DFT results

Compound, Symmetry, Method, Fermi-level density of states [per eV per atom]
MoFeNiRh, I-4m2, r2SCAN, 0.57
SrMg2Ag3, P6/mmm, r2SCAN, 0.41
La6RuRh, R-3, r2SCAN, 0.94
RhV4S8, P-1, r2SCAN, 0.15